baddeleyite-type TiO2 (space group P21/c), Si on Ti's site, in the growth that favours it most / r2SCAN with HSE06 band edges / energy of defect formation with the Fermi level at the gap centre: 1.50 eV
cubic Mg₂Ge, substitutional Pm on the Mg site, at the chemical potential limit most favorable to the defect / r2SCAN with HSE06 band edges / energy of defect formation with the Fermi level at the gap centre: 1.06 eV
SrAgAsO₄ (space group Cmcm), interstitial H, in equilibrium with the competing phases the host would decompose into / r2SCAN with HSE06 band edges / energy of defect formation with the Fermi level at the gap centre: 0.84 eV
Ta2Ni3S8 (space group Pbam), Ta on Ni's site, site 4g at 0.15 0.27 0, in the growth that favours it most / r2SCAN with HSE06 band edges (remark: further charges may be stable) / energy of defect formation with the Fermi level at the gap centre: 0.97 eV
ordered Mg₀.₇₅Cd₀.₂₅Te (space group P4̄m2), missing Mg atom, Wyckoff position 2f (0.5, 0.5, 0.25), growth conditions most favorable for the defect / r2SCAN+rVV10 with HSE06 band edges / energy of defect formation with the Fermi level at the gap centre: 1.40 eV
MgP₄ (space group P2₁/c), substitutional As on the P site, Wyckoff site 4e at 0.25, 0.21, 0.75, growth conditions giving the lowest defect formation energy / r2SCAN with HSE06 band edges / energy of defect formation with the Fermi level at the gap centre: 0.11 eV
SrCa₂BiN (space group P4/mmm), substitutional La on the Sr site, at the chemical potential limit most favorable to the defect / r2SCAN+rVV10 with HSE06 band edges / energy of defect formation with the Fermi level at the gap centre: -0.38 eV
Ra2SrSe3 (space group P-3m1), interstitial Se, in the growth that favours it most / r2SCAN+rVV10 with HSE06 band edges (remark: further charges may be stable) / energy of defect formation with the Fermi level at the gap centre: 1.40 eV
Mg₃Se₂S (space group Cc), substitutional Fe on the Mg site, 4a site at x = 0.0, y = 0.24, z = 0.51, growth conditions giving the lowest defect formation energy / r2SCAN+rVV10 with HSE06 band edges / energy of defect formation with the Fermi level at the gap centre: 0.44 eV
YWB₄ (space group Pbam), substitutional Al on the B site, Wyckoff position 4h (0.21, 0.81, 0.5), at the chemical potential limit most favourable to the defect / r2SCAN with HSE06 band edges / energy of defect formation with the Fermi level at the gap centre: 2.30 eV
wurtzite GaAs, As antisite on the Ga site, at the chemical potential limit most favorable to the defect / r2SCAN with HSE06 band edges (remark: further charges may be stable) / energy of defect formation with the Fermi level at the gap centre: 1.56 eV
RhPSe (space group P2₁3), substitutional N on the Se site, at the chemical potential limit most favorable to the defect / r2SCAN with HSE06 band edges / energy of defect formation with the Fermi level at the gap centre: 3.05 eV
rock-salt LaP (space group Fm-3m), C on P's site, in the growth that favours it most / r2SCAN+rVV10 with HSE06 band edges (remark: further charges may be stable) / energy of defect formation with the Fermi level at the gap centre: 1.78 eV
zinc blende InAs, substitutional Te on the As site, at the chemical potential limit most favorable to the defect / r2SCAN+rVV10 with HSE06 band edges / energy of defect formation with the Fermi level at the gap centre: -0.22 eV
LiTa3O8 (space group C2/c), Ti on Ta's site, site 8f at 0.24 0.09 0.75, in the growth that favours it most / r2SCAN with HSE06 band edges / energy of defect formation with the Fermi level at the gap centre: 0.47 eV
K₂AgSb₃O₉ (space group Pn3̄), substitutional Ho on the Ag site, at the chemical potential limit most favorable to the defect / r2SCAN with HSE06 band edges (remark: further charges may be stable) / energy of defect formation with the Fermi level at the gap centre: 1.57 eV